Simulation summary

derived from a search for surface states (r2SCAN) run on CuAlTe2 (space group Pmc21) finished: semilocal E_g(surface)/E_g(bulk) = 100 %